Simulation summary

* AuInAg<sub>2</sub> in P4/mmm, tetragonal: PET-OMat-S (machine-learned potential) C<sub>44</sub> 15.96 GPa, Poisson's ratio (Voigt–Reuss–Hill average) 0.421, longitudinal sound velocity v<sub>l</sub> (polycrystalline) 2.756 km s⁻¹, S-wave velocity of the polycrystalline material 1.018 km s⁻¹, Debye temperature from elastic constants 128.1 K
* Sr2MgPuO6 in P21/c: r2SCAN+U E<sub>hull</sub> 17 meV/atom, crystal density 6.61 g/cm³